Computed values

- In₉MgLa₂ (#123): r²SCAN C11 75.7 GPa, C12 37.3 GPa, C13 42.3 GPa, C33 68.8 GPa, C44 33.9 GPa, C66 25.5 GPa
- NbTaHf₂Ge₂ (#71): r²SCAN C11 215 GPa, C12 171 GPa, C13 90.8 GPa, C22 211 GPa, C23 96.8 GPa, C33 327 GPa
- Ir₂Ti₂La (#139): r²SCAN C11 190 GPa, C12 125 GPa, C13 117 GPa, C33 184 GPa, C44 26.0 GPa, C66 41.4 GPa
- Fe₂Mg₃O₇ (#36): r2SCAN+U and HSE06 C44 63.7 GPa, C55 70.5 GPa, C66 80.5 GPa
- RuCrVTa (#99): r²SCAN C11 470 GPa, C12 134 GPa, C13 151 GPa, C33 478 GPa, C44 79.3 GPa, C66 87.5 GPa
- C₂₈H₈F₁₀S₄ (#2): r2SCAN+rVV10 C44 7.1 GPa, C55 13.3 GPa, C66 7.8 GPa, C14 2.1 GPa, C15 2.8 GPa, C16 -3.5 GPa
- InCaBaN (#63): r2SCAN+rVV10 C44 35.8 GPa, C55 23.7 GPa, C66 16.7 GPa
- diopside-type MgCaGe₂O₆: r²SCAN C11 206 GPa, C12 70.7 GPa, C13 66.1 GPa, C22 154 GPa, C23 62.8 GPa, C33 220 GPa
- La4CuSn8 (Pmm2): r²SCAN C11 115 GPa, C12 39.8 GPa, C13 41.8 GPa, C22 96.0 GPa, C23 47.6 GPa, C33 61.0 GPa
- IrMnCuO₆ (#15): r2SCAN+U C11 335 GPa, C12 116 GPa, C13 89.7 GPa, C22 290 GPa, C23 84.6 GPa, C33 182 GPa
- UCr₂Rb₂S₆ (#12): r2SCAN+rVV10 C11 91.7 GPa, C12 35.0 GPa, C13 19.9 GPa, C22 91.3 GPa, C23 22.6 GPa, C33 74.8 GPa
- SnAg₂Ba₂ (#15): r²SCAN C11 54.2 GPa, C12 28.8 GPa, C13 25.3 GPa, C22 60.4 GPa, C23 26.2 GPa, C33 62.0 GPa
- InRuSc₂C (#123): r²SCAN C11 243 GPa, C12 33.7 GPa, C13 87.2 GPa, C33 368 GPa, C44 70.5 GPa, C66 43.7 GPa
- InB₅O₁₀H₂ (#5): r²SCAN C46 -6.3 GPa
- C₆H₁₄O₆ (#4): r2SCAN+rVV10 C44 8.9 GPa, C55 3.8 GPa, C66 13.7 GPa, C15 1.8 GPa, C25 0.8 GPa, C35 0.3 GPa
- SrPdZn2Al (Imm2): r²SCAN C11 91.5 GPa, C12 39.2 GPa, C13 64.6 GPa, C22 100 GPa, C23 55.5 GPa, C33 94.0 GPa
- Sr₂SiS₄ (#11): r²SCAN C44 18.7 GPa, C55 27.9 GPa, C66 10.4 GPa, C15 -16.1 GPa, C25 1.3 GPa, C35 1.4 GPa
- SmTl3 (Pm-3m): r²SCAN C11 76.1 GPa, C12 43.8 GPa, C44 23.1 GPa
- MgSrSb₂ (#62): r2SCAN+rVV10 C44 31.0 GPa, C55 26.1 GPa, C66 25.0 GPa
- Fe5(PO4)4 (P-1): r2SCAN+U C11 128 GPa, C12 66.4 GPa, C13 44.4 GPa, C22 183 GPa, C23 52.4 GPa, C33 141 GPa
- C₁₀H₃Br₂Cl₂IN₂ (#1): r2SCAN+rVV10 C44 5.4 GPa, C55 5.3 GPa, C66 5.5 GPa, C14 -0.2 GPa, C15 -0.3 GPa, C16 1.9 GPa
- ZrTi5 (C2/c): r²SCAN C11 188 GPa, C12 56.9 GPa, C13 85.6 GPa, C22 170 GPa, C23 55.6 GPa, C33 174 GPa
- Ga₄MnMgSe₈ (#81): r2SCAN+rVV10 and HSE06 C11 58.1 GPa, C12 26.7 GPa, C13 35.5 GPa, C33 60.4 GPa, C44 33.3 GPa, C66 26.9 GPa
- ZnHPO₄·H₂O (#2): r2SCAN+rVV10 C44 19.5 GPa, C55 23.7 GPa, C66 25.7 GPa, C14 2.7 GPa, C15 -1.3 GPa, C16 -0.1 GPa